| formula | space group | method | remark | result |
|---|---|---|---|---|
| Mg5ZnSe | P4/mmm | r2SCAN+rVV10 | - | unit cell volume (7 atoms) 151.8 Å³ |
| cinnabar-type cadmium telluride | P3₁21 | PET-OMat-S (machine-learned potential) | - | unit cell volume 193.9 Å³; number of formula units Z 3; volume per atom 32.32 Å³ |
| Sn₃SeTeS | C2 | r2SCAN+SOC | doubtful: the cells may differ in a second way, such as a distortion that only some of them made, so their differences needn't come from the stated change | unit cell volume 344.1 Å³; number of formula units Z 2 |
| Sr₇Si₂₁N₃₂ | Pm | DFT (r2SCAN) | - | unit cell volume 725.4 Å³; number of formula units Z 1 |